compound  symmetry  functional  result
Zn$_2$Gd  Fd$\bar{3}$m  DFT (PBEsol)  unit cell volume (24 atoms) 443.5 Å³
cubic TiC  -  DFT (PBEsol)  unit cell volume (8 atoms) 79.10 Å³
stannite Cu$_2$HgSiTe$_4$  -  r2SCAN+rVV10  unit cell volume 441.9 Å³; number of formula units Z 2
BaPdInGa  R3m  N12  unit cell volume (hexagonal axes) 315.7 Å³; number of atoms in the cell 12; volume per atom 26.31 Å³
Pd$_4$SiSb  Pnma  r2SCAN meta-GGA  unit cell volume (Z = 4) 382.6 Å³
triclinic ThAg2SrBr8  P-1  r2SCAN+rVV10  unit cell volume (12 atoms) 391.6 Å³
Hf$_5$ZrC$_4$N$_2$  C2/m  DFT (PBEsol)  unit cell volume 288.9 Å³; number of formula units Z 2
Sn$_3$Bi$_2$Se$_6$  P$\bar{3}$1m  PET-OMAD-S (machine-learned potential)  unit cell volume 313.0 Å³; number of formula units Z 1
CsPa$_3$O$_2$N$_4$  C2/c  r2SCAN+rVV10  unit cell volume (Z = 8) 1430 Å³
GeTe  P2$_1$3  r2SCAN+rVV10  unit cell volume 1695 Å³; number of atoms in the cell 64; volume per atom 26.49 Å³
Li$_2$CdSiSeSTe$_2$  Cm  DFT (PBEsol)  unit cell volume 406.4 Å³; number of formula units Z 2
Na2ZnHfSeS3  Cm  r2SCAN meta-GGA  unit cell volume 414.0 Å³; number of formula units Z 2
Pb2Cd2SeSTe2  Pm  r2SCAN+rVV10  unit cell volume 220.7 Å³; number of formula units Z 1
CuNbS$_2$  Pnma  r2SCAN meta-GGA  unit cell volume 265.6 Å³; number of atoms in the cell 16
Ni$_4$SiGe$_3$  Pm  DFT (PBEsol)  unit cell volume 102.4 Å³; number of atoms in the cell 8; volume per atom 12.80 Å³
AlInP2  P-4m2  DFT-LDA  unit cell volume 89.10 Å³; number of formula units Z 1
orthorhombic Zn10SeSTe8  C222  PET-OMat-S (machine-learned potential)  unit cell volume 1116 Å³; number of formula units Z 2; volume per atom 27.91 Å³
MgHgZnTe$_3$  P2  r2SCAN meta-GGA  unit cell volume (Z = 1) 175.1 Å³
InGa$_2$P$_2$As  P3m1  MS2  unit cell volume (6 atoms) 138.3 Å³
wurtzite BP  -  DFT-LDA  unit cell volume 45.35 Å³; number of atoms in the cell 4; volume per atom 11.34 Å³
Ag$_4$Cd$_3$Zn  P4/mmm  r2SCAN meta-GGA  unit cell volume 143.3 Å³; number of atoms in the cell 8; volume per atom 17.91 Å³
MgGe(OH)$_6$  P1  r2SCAN+U+rVV10  unit cell volume 100.1 Å³; number of formula units Z 1
Pd$_2$AgAu  P2/m  r2SCAN meta-GGA  unit cell volume (Z = 1) 64.25 Å³
CsCuO  Cmcm  r2SCAN+U  unit cell volume (Z = 4) 311.3 Å³